Calculated properties

At the r2SCAN level, Ca3La6BC2Pb3 (C2/m, monoclinic) shows a unit cell volume of 846.2 Å³ and a number of formula units Z of 2. At the HSE06 level, Ag6CdHg2Sn3S6Se6 (P1, triclinic) shows a unit cell volume (24 atoms) of 638.3 Å³ and a volume per atom of 26.60 Å³. At the SevenNet-0 (machine-learned potential) level, SrPbTi2O6 (P4/mmm) shows a unit cell volume (Z = 1) of 123.9 Å³. At the r2SCAN level, ordered CsRbHgP0.5As0.5 (Pm, monoclinic) shows a cell volume (8 atoms) of 326.8 Å³. According to PET-OMAD-S (machine-learned potential), ordered InP0.2Sb0.8 (Cmmm, orthorhombic) has a unit cell volume of 518.1 Å³, a number of atoms in the cell of 20 and a volume per atom of 25.90 Å³. According to r2SCAN+SOC, Mg3Zn2Sn (P4/mmm, tetragonal) has a unit cell volume of 116.9 Å³ and a number of atoms in the cell of 6. At the r2SCAN level, LiBa4Tl3 (R-3m) shows a cell volume V (hexagonal axes, 24 atoms) of 950.6 Å³. According to PBEsol, Al2O3 (R3m) has a cell volume V (hexagonal axes, Z = 3) of 137.0 Å³ and a volume per atom of 9.132 Å³. According to MACE-MPA-0 (machine-learned potential), YPdAg4 (F-43m) has a cell volume (Z = 4) of 467.8 Å³. At the rVV10 level, Ta2WSnSe8 (P3m1, trigonal) shows a conventional cell volume of 281.5 Å³, a number of formula units Z of 1 and a volume per atom of 23.45 Å³. According to r2SCAN+rVV10, Na2MnGe2Se6 (I4/mcm, tetragonal) has a unit cell volume (Z = 4) of 1139 Å³. At the r2SCAN level, TaC (P63/mmc, hexagonal) shows a unit cell volume of 88.64 Å³ and a number of formula units Z of 4.